Simulation summary

rVV10 predicts that SnPt2STe5 (Cm) has a unit cell volume of 492.9 Å³ and a number of atoms in the cell of 18.
MACE-MPA-0 (machine-learned potential) gives Mo2PtNi (Pmmm) a unit cell volume (Z = 1) of 57.64 Å³.
r²SCAN predicts that the Ce-Ni-Al compound CeNi2Al3 (P6/mmm) has a unit cell volume of 96.96 Å³, a number of atoms in the cell of 6 and a volume per atom of 16.16 Å³.
r²SCAN predicts that the Zr-Ta-Mo compound ZrTa5Mo6 (Immm) has a unit cell volume (Z = 2) of 405.6 Å³.
r²SCAN+rVV10 gives the cesium scandium chloride Cs3ScCl6 (C2/c) a unit cell volume of 2618 Å³, a number of formula units Z of 8 and a volume per atom of 32.73 Å³.
OFR2 predicts that MoMnFeGa (F-43m) has a unit cell volume (16 atoms) of 194.7 Å³.
PET-OMat-S (machine-learned potential) gives BeSiSb2 (Amm2) a unit cell volume of 802.9 Å³ and a number of formula units Z of 8.
HSE predicts that the cesium silver aluminum fluoride Cs2AgAlF6 (Fm-3m) has a unit cell volume (40 atoms) of 678.0 Å³.
r²SCAN predicts that ThVN3 (Pm-3m) has a unit cell volume (5 atoms) of 56.95 Å³.
optPBE-vdW predicts that the Ir-Au compound Ir5Au (P4/mmm) has a unit cell volume (Z = 1) of 91.81 Å³.
r²SCANh predicts that Li3Sb2(BO3)3 (P21/c) has a unit cell volume (Z = 4) of 756.2 Å³.
GGA-PBE gives La2NiAs2 (Ibam) a unit cell volume of 493.6 Å³, a number of formula units Z of 4 and a volume per atom of 24.68 Å³.
GGA-PBEsol gives TiSi3O8 (P3m1) a unit cell volume (Z = 1) of 224.5 Å³.
r²SCAN gives K3Na3MgMn12Ga4As12Te4 (P-3m1) a unit cell volume (Z = 1) of 960.2 Å³ and a volume per atom of 24.62 Å³.
r²SCAN+rVV10 predicts that AcTaO4 (Cmc21) has a unit cell volume of 337.7 Å³ and a number of formula units Z of 4.
rev-vdW-DF2 gives Ti2SSe3 (P3m1) a unit cell volume of 129.1 Å³ and a number of formula units Z of 1.